Simulation summary

Q: What does r²SCAN give for Zr32C31 (zirconium carbide) (Pm-3m, no. 221)?
A: The density is 6.53 g/cm³, the E_hull (compound itself excluded from the hull) is 0 meV/atom, the E_coh per atom is 7.64 eV atom⁻¹ and the density of states at the Fermi level is 0.14 per eV per atom.